Computed values

compound & space group & system & measured & theory & remark & result \\
\hline
Ca6PtAg & Amm2 & - & - & r²SCAN & - & bulk modulus 27 GPa \\
hexagonal CaAgIn & P$\bar{6}$2m, hexagonal & - & - & r²SCAN & - & electrons per atom (filled shells, Ag 4d) 9.8; band centre from the Fermi level (filled shells, Ag 4d) -5.27 eV; electrons per atom (filled shells, In 5s) 1.5; band centre from the Fermi level (filled shells, In 5s) -5.42 eV; electrons per atom (filled shells, In 5p) 2.8; band centre from the Fermi level (filled shells, In 5p) -2.16 eV \\
orthorhombic ordered PbTe$_{0.25}$Se$_{0.75}$ & Cmmm, orthorhombic & - & - & r2SCAN+rVV10 & - & mean electron effective mass 0.17 electron masses \\
monoclinic Sr$_{2}$CaSbO$_{6}$ & C2/m, monoclinic & - & - & r²SCAN & - & resistivity times mean free path along worst axis 63.0 ×10⁻¹⁶ Ω m²; spin polarisation of current -100 % \\
BaNb2O3 & Cmcm & - & - & r²SCAN & - & volume 15.1 Å³ per atom \\
orthorhombic Ba$_{3}$HfF$_{10}$ & Cmcm, orthorhombic & Ba$_{\mathrm{i}}$, growth conditions most conducive to defect formation & - & r2SCAN with HSE06 band edges & further charges may be stable & formation energy with Fermi level at valence band top (charge +2) -7.81 eV; formation energy with Fermi level at valence band top (charge 0) 6.29 eV \\
rhombohedral MnGa & R$\bar{3}$m, rhombohedral & - & - & r²SCAN & - & elastic constant (C11) 162 GPa; elastic constant (C12) 46.6 GPa; elastic constant (C13) 46.2 GPa; elastic constant (C33) 143 GPa; elastic constant (C44) 54.7 GPa; elastic constant (C14) -4.5 GPa \\
tetragonal FeNiGe$_{4}$ & I4/mcm, tetragonal & - & - & r²SCAN & - & plasma frequency 2.84 eV; rms Fermi velocity 3.74 ×10⁵ m/s; resistivity times mean free path 25.5 ×10⁻¹⁶ Ω m²; lowest plasma frequency 2.80 eV; highest plasma frequency 2.91 eV; resistivity times mean free path along best axis 25.5 ×10⁻¹⁶ Ω m² \\
Cs2MnF2Br4 & I4/mmm & - & - & PBEsol & - & mean electron effective mass 0.78 electron masses \\
monoclinic TlLa$_{4}$Cl$_{5}$ & C2/m, monoclinic & - & - & r2SCAN+rVV10 & - & formation energy -1.97 eV per atom \\
orthorhombic AgAu$_{3}$Zn$_{8}$ & Fmmm, orthorhombic & - & - & r²SCAN & - & colour CIELAB (L*) 91; colour CIELAB (a*) -3; colour CIELAB (b*) 12; colour CIELAB (C*) 12 \\
Sr2CaUP4 & P2/m & - & - & r2SCAN+rVV10 & - & nearest neighbours (U–P) 2.62 Å; nearest neighbours (Ca–P) 2.89 Å; nearest neighbours (Sr–P) 2.99 Å \\
tetragonal SrAu$_{4}$Sn$_{6}$ & I$\bar{4}$2m, tetragonal & - & - & r²SCAN & - & mean Bader basin volume (Sr) 20.1 Å³; mean Bader basin volume (Au) 27.7 Å³; mean Bader basin volume (Sn) 25.9 Å³ \\
triclinic AgCu$_{2}$NiCl$_{6}$ & P$\bar{1}$, triclinic & - & - & r2SCAN+U & - & states at the Fermi level 0.52 per eV per atom \\
monoclinic Zn(NH$_{3}$)$_{2}$(NH$_{2}$)Br & P2$_{1}$/c, monoclinic & - & - & r2SCAN+rVV10 & - & electrons per atom (filled shells, Br 4p) 5.7; band centre from the valence band top (filled shells, Br 4p) -0.55 eV \\
orthorhombic CsSm$_{2}$CuSe$_{4}$ & Cmcm, orthorhombic & - & - & r²SCAN & - & Frohlich coupling (hole) 1.7; Frohlich coupling (electron) 1.7 \\
rutile VO$_{2}$ (1 0 1) & P4$_{2}$/mnm, tetragonal & 9.5 Å thin film & bulk VO2 (phase not stated): optical gap = 0.6 eV (threshold of d-d transitions, semiconducting phase, optical absorption) & HSE06 & doubtful & computed band gap 0.80 eV \\
orthorhombic YFe$_{2}$CmO$_{6}$ & Pmc2$_{1}$, orthorhombic & - & - & r2SCAN+U & - & electrons per atom (filled shells, Y 4d) 1.2; band centre from the valence band top (filled shells, Y 4d) -3.20 eV; electrons per atom (filled shells, Fe 3d) 5.7; band centre from the valence band top (filled shells, Fe 3d) -5.60 eV; electrons per atom (filled shells, Cm 6d) 1.2; band centre from the valence band top (filled shells, Cm 6d) -3.26 eV \\
tetragonal BaY$_{2}$MnS$_{5}$ & I4/mcm, tetragonal & - & - & r²SCAN & - & rms displacement along one axis at 0 K (Ba) 0.042 Å; rms displacement along one axis at 0 K (Y) 0.042 Å; rms displacement along one axis at 0 K (Mn) 0.047 Å; rms displacement along one axis at 0 K (S) 0.057 Å \\
tetragonal In(101) deposited on cubic RbMnF$_{3}$(111) & - & - & - & r2SCAN+rVV10 & this method failed a lab check: work of separation & work of separation 0.498 J/m² \\
orthorhombic HfGa$_{2}$Al$_{8}$ & Immm, orthorhombic & - & - & r²SCAN & - & elastic constant (C44) 27.1 GPa; elastic constant (C55) 53.8 GPa; elastic constant (C66) 54.1 GPa \\
tetragonal Ba$_{2}$SrSn$_{2}$O$_{7}$ & I4/mmm, tetragonal & - & - & r²SCAN & - & formation energy -2.58 eV per atom \\
cubic Ar(111) deposited on trigonal MgAl$_{2}$C$_{2}$(0001), lattice match 2 & - & - & - & r2SCAN+rVV10 & - & work of separation 0.136 J/m²; shortest distance across 3.60 Å; interface dipole -0.244 eV \\
monoclinic MnInTiSe$_{3}$ & P2$_{1}$/m, monoclinic & - & - & r²SCAN & - & bulk over shear modulus 1.67; longitudinal sound speed 3.16 km/s; transverse sound speed 1.82 km/s; mean sound speed 2.02 km/s; Debye temperature 211 K; minimum lattice thermal conductivity 0.46 W/(m K) \\